Computed values

We ran r2SCAN shifted to the HSE06 gap on Er2S3 (P21/m) (remark: 4f levels left out) and found that its calculated onset energy in excess of the band gap Eg is 0.61 eV, its direct absorption edge (α = 10 μm⁻¹) is 3.73 eV, its optical absorption coefficient for vertical transitions at a wavelength of 589 nm is 0.020 per μm and its ideal solar cell efficiency η (thickness L = 0.5 μm, direct absorption) is 8.9 %.
When Be4CMg3N2O2 (R-3m) is calculated with HSE06, the calculated band gap Eg is 3.60 eV.
When ScZr2Au (Immm) is calculated with r2SCAN, the K0 is 95 GPa.
We ran r2SCAN on B4HfNb (P6/mmm) and found that its absorption cross section per unit volume of a small sphere in water from 400 to 700 nm is 18 μm²/μm³ and its absorption cross section per unit volume of a small sphere in water from 700 to 1350 nm is 4.8 μm²/μm³.